Calculations on Ga2Li2YCa in No. 164 with hybrid DFT (HSE06) yield a calculated band gap of 0.00 eV. With MACE-MPA-0 (machine-learned potential), we obtain for BeRb2O2 in No. 139 a volume of 22.0 Å³/atom. Calculations on PtNiCo in No. 44 with DFT (r2SCAN) yield an electrons per atom (filled shells, Co 3d) of 7.7, a band centre from the Fermi level (filled shells, Co 3d) of -2.78 eV, an electrons per atom (filled shells, Ni 3d) of 8.8, a band centre from the Fermi level (filled shells, Ni 3d) of -2.07 eV, an electrons per atom (filled shells, Pt 5d) of 9.0 and a band centre from the Fermi level (filled shells, Pt 5d) of -3.98 eV. With r2SCAN+rVV10, we obtain for RbLiAg2Te2 in C2/m an energy above hull of 11 meV/atom, a cohesive energy of 3.00 eV/atom, a density of 5.57 g/cm³ and a formation energy with spin-orbit coupling of -0.691 eV/atom. Calculations on B1 TbTe with r2SCAN+rVV10 yield a reflectance (450 nm) of 10 %, a reflectance (550 nm) of 27 %, a reflectance (633 nm) of 47 % and a reflectance (650 nm) of 51 %. Calculations on MgEuH4 in No. 36 with r2SCAN shifted to the HSE06 gap yield a refractive index at 589 nm (along a) of 3.29, a refractive index at 589 nm (along b) of 2.99 and a refractive index at 589 nm (along c) of 2.89. Calculations on BiZrPt16 in No. 12 with PET-OMat-S (machine-learned potential) yield a shear modulus (Hill average) of 50.08 GPa, a Young's modulus (Hill average) of 139.3 GPa, a Poisson's ratio (Hill average) of 0.390, a longitudinal speed of sound in a polycrystal of 3.793 km/s, a transverse speed of sound in a polycrystal of 1.609 km/s and an elastic Debye temperature of 213.5 K. With r2SCAN+U, we obtain for Fe5NbP6O24 in No. 1 an elastic constant (C45) of -8.5 GPa, an elastic constant (C46) of 1.1 GPa and an elastic constant (C56) of 6.0 GPa.